Simulation summary

r2SCAN predicts that cubic AsIrTe (No. 198) (remark: signs depend on the cell's orientation) has an ionic contribution to the electro-optic coefficient r41 of 0.04 pm/V.
r2SCAN gives hexagonal AgCuO₄Sc₂ (No. 187) (remark: signs depend on the cell's orientation) an ionic contribution to the electro-optic coefficient r22 of 0.09 pm/V.
r2SCAN and r2SCAN+rVV10 gives orthorhombic ordered Mg₀.₅Cd₀.₅Se (No. 26) (remark: signs depend on the cell's orientation) an ionic contribution to the electro-optic coefficient r33 of 0.23 pm/V, an ionic contribution to the electro-optic coefficient r23 of -0.21 pm/V, an ionic contribution to the electro-optic coefficient r51 of -0.27 pm/V, an ionic contribution to the electro-optic coefficient r42 of -0.07 pm/V and an ionic contribution to the electro-optic coefficient r13 of -0.11 pm/V.
r2SCAN predicts that tetragonal ordered Mg₀.₄Zn₀.₆Se₀.₂S₀.₈ (No. 119) (remark: signs depend on the cell's orientation) has an ionic contribution to the electro-optic coefficient r13 of 0.17 pm/V and an ionic contribution to the electro-optic coefficient r51 of -0.06 pm/V.
r2SCAN and r2SCAN+rVV10 predicts that tetragonal CuInSiTe₄ (No. 82) (remark: signs depend on the cell's orientation) has an ionic contribution to the electro-optic coefficient r41 of -1.22 pm/V, an ionic contribution to the electro-optic coefficient r63 of -0.60 pm/V, an ionic contribution to the electro-optic coefficient r51 of 0.25 pm/V and an ionic contribution to the electro-optic coefficient r13 of 0.34 pm/V.
r2SCAN and r2SCAN+rVV10 predicts that triclinic barium hexafluorophosphate (No. 1) (remark: signs depend on the cell's orientation) has an ionic contribution to the electro-optic coefficient r12 of 1.78 pm/V, an ionic contribution to the electro-optic coefficient r61 of 1.70 pm/V, an ionic contribution to the electro-optic coefficient r22 of -1.58 pm/V, an ionic contribution to the electro-optic coefficient r52 of 0.27 pm/V, an ionic contribution to the electro-optic coefficient r41 of 0.21 pm/V and an ionic contribution to the electro-optic coefficient r63 of -0.02 pm/V.
r2SCAN and r2SCAN+rVV10 gives orthorhombic Ba₃S₄Sn (No. 25) (remark: signs depend on the cell's orientation) an ionic contribution to the electro-optic coefficient r51 of 13.8 pm/V, an ionic contribution to the electro-optic coefficient r13 of -3.04 pm/V, an ionic contribution to the electro-optic coefficient r33 of 0.88 pm/V, an ionic contribution to the electro-optic coefficient r23 of -1.36 pm/V and an ionic contribution to the electro-optic coefficient r42 of 0.42 pm/V.
r2SCAN predicts that SrCa2WO6 (R3) (remark: signs depend on the cell's orientation) has an ionic contribution to the electro-optic coefficient r33 of -4.90 pm/V, an ionic contribution to the electro-optic coefficient r13 of -2.09 pm/V, an ionic contribution to the electro-optic coefficient r51 of -1.20 pm/V, an ionic contribution to the electro-optic coefficient r22 of 0.70 pm/V, an ionic contribution to the electro-optic coefficient r11 of -0.08 pm/V and an ionic contribution to the electro-optic coefficient r41 of 0.04 pm/V.